Calculated properties

Calculations on Ca2PdN2 in I4/mmm, #139 with r2SCAN meta-GGA yield a ρph(300 K) in the ab plane of 36.67 μΩ cm, a ρc (phonon-limited, 300 K) of 34.71 μΩ cm, a dimensionless electron–phonon coupling λel-ph of 0.378 and an electron MFP at 300 K of 5.176 nm.
With r2SCAN meta-GGA, we obtain for BaCu2Ni in R3m, #160 (on the lattice of BaIr2Ni) a ρph(300 K) in the ab plane of 8.964 μΩ cm, a ρc (phonon-limited, 300 K) of 45.26 μΩ cm, a dimensionless electron–phonon coupling λel-ph of 0.230 and an electron MFP at 300 K of 11.31 nm.
Calculations on ScPd5P in P4/mmm with r2SCAN meta-GGA yield a ρph(300 K) in the ab plane of 24.16 μΩ cm, a ρc (phonon-limited, 300 K) of 14.93 μΩ cm, a dimensionless electron–phonon coupling λel-ph of 0.210 and an electron MFP at 300 K of 18.10 nm.
Calculations on MoPtZn in P4mm with r2SCAN meta-GGA (remark: doubtful) yield a ρph(300 K) in the ab plane of 35.83 μΩ cm, a ρc (phonon-limited, 300 K) of 43.43 μΩ cm, a dimensionless electron–phonon coupling λel-ph of 1.174 and an electron MFP at 300 K of 5.447 nm.
Calculations on Sr2PtZnN in P4/mmm, #123 (on the lattice of Sr2NiZnN) with DFT (PBEsol) yield a ρph(300 K) in the ab plane of 33.00 μΩ cm, a ρc (phonon-limited, 300 K) of 12.15 μΩ cm, a dimensionless electron–phonon coupling λel-ph of 0.536 and an electron MFP at 300 K of 5.996 nm.
With r2SCAN meta-GGA, we obtain for Hf2NbGe in P4/mmm, #123 a ρph(300 K) in the ab plane of 31.99 μΩ cm, a ρc (phonon-limited, 300 K) of 47.89 μΩ cm, a dimensionless electron–phonon coupling λel-ph of 0.551 and an electron MFP at 300 K of 3.788 nm.
With r2SCAN meta-GGA, we obtain for TiRhAl5 in P4/mmm a ρph(300 K) in the ab plane of 13.54 μΩ cm, a ρc (phonon-limited, 300 K) of 17.83 μΩ cm, a dimensionless electron–phonon coupling λel-ph of 0.357 and an electron MFP at 300 K of 10.74 nm.
With r2SCAN meta-GGA, we obtain for LaPtIrGe2 in I-4m2, #119 a ρph(300 K) in the ab plane of 85.36 μΩ cm, a ρc (phonon-limited, 300 K) of 52.51 μΩ cm, a dimensionless electron–phonon coupling λel-ph of 0.887 and an electron MFP at 300 K of 3.514 nm.
With DFT (PBEsol), we obtain for ZrMo2N3 in P-6m2 (on the lattice of ZrNb2N3) (remark: doubtful) a ρph(300 K) in the ab plane of 65.64 μΩ cm, a ρc (phonon-limited, 300 K) of 510.0 μΩ cm, a dimensionless electron–phonon coupling λel-ph of 1.329 and an electron MFP at 300 K of 1.775 nm.